Calculated properties

PBE run on CsFe2Ni4Se2 (space group P4/mmm, tetragonal) finished: volume of the unit cell = 156.1 Å³, number of formula units Z = 1
r2SCAN+rVV10 run on RbNaCdTe2 (space group Cmc21) finished: volume of the unit cell = 684.0 Å³, number of atoms in the cell = 20
r2SCAN run on Rh2ZnGa (space group P4/mmm, tetragonal) finished: volume of the unit cell = 53.43 Å³, number of atoms in the cell = 4
PBEsol run on KNaAg2Te2 (space group P-3m1) finished: volume of the unit cell = 166.2 Å³, number of atoms in the cell = 6
HSE06 run on Ge3Se2 (space group P-3m1, trigonal) finished: volume of the unit cell (5 atoms) = 125.3 Å³
PBE+D3(BJ) run on skippenite (Bi2Se2Te) (space group R-3m) finished: volume of the unit cell (hexagonal axes) = 448.9 Å³, number of atoms in the cell = 15, volume per atom = 29.92 Å³
r2SCAN+rVV10 run on K2CuTe2 (space group C2/m) finished: volume of the unit cell = 657.4 Å³, number of atoms in the cell = 20, volume per atom = 32.87 Å³
r2SCAN run on Pt2PdSi (space group Cmcm) finished: volume of the unit cell = 245.4 Å³, number of atoms in the cell = 16, volume per atom = 15.34 Å³
r2SCAN run on CoNiPd2 (space group P4/mmm, tetragonal) finished: volume of the unit cell (Z = 1) = 51.92 Å³
PBE run on Nb2BS (space group P63/mmc) finished: volume of the unit cell (8 atoms) = 113.8 Å³, volume per atom = 14.23 Å³
PBEsol+D3(BJ) run on CsGaCdCl6 (space group P312, trigonal) finished: volume of the unit cell = 270.0 Å³, number of atoms in the cell = 9
r2SCAN run on Y3Pt2ZnIn3 (space group P-62m) finished: volume of the unit cell (9 atoms) = 195.3 Å³, volume per atom = 21.70 Å³
PET-OMat-S (machine-learned potential) run on Fe5Zn2Si (space group Cmmm, orthorhombic) (remark: not the ground state) finished: volume of the unit cell (16 atoms) = 192.0 Å³, volume per atom = 12.00 Å³
r2SCAN run on CaPbS2 (space group R-3m, rhombohedral) finished: volume of the unit cell (hexagonal axes) = 300.4 Å³, number of atoms in the cell = 12
PBE run on LuNiC2 (space group Amm2, orthorhombic) finished: volume of the unit cell = 93.33 Å³, number of formula units Z = 2
r2SCAN+U run on CsYbCoO3 (space group Cmcm, orthorhombic) finished: volume of the unit cell = 424.6 Å³, number of atoms in the cell = 24
r2SCAN run on KLaSn2O6 (space group Imm2, orthorhombic) finished: volume of the unit cell (20 atoms) = 265.7 Å³
r2SCAN run on Ca6N3I2Cl (space group P-3m1, trigonal) finished: volume of the unit cell (12 atoms) = 257.8 Å³
LDA run on rhombohedral antimony selenide finished: volume of the unit cell (hexagonal axes, 15 atoms) = 378.5 Å³
PBE+D3 run on GeSiC2 (space group P-6m2, hexagonal) finished: volume of the unit cell = 62.46 Å³, number of formula units Z = 1
PBEsol run on Cu3Au7 (space group P4/mmm, tetragonal) finished: volume of the unit cell = 153.4 Å³, number of formula units Z = 1
PET-OMat-S (machine-learned potential) run on VMoP2 (space group P3m1, trigonal) finished: volume of the unit cell (8 atoms) = 111.3 Å³
LDA run on Hg4CdS5 (space group I-4m2, tetragonal) finished: volume of the unit cell = 489.1 Å³, number of formula units Z = 2
PBE run on rock-salt ScAs (space group Fm-3m) finished: volume of the unit cell (Z = 4) = 165.3 Å³, volume per atom = 20.66 Å³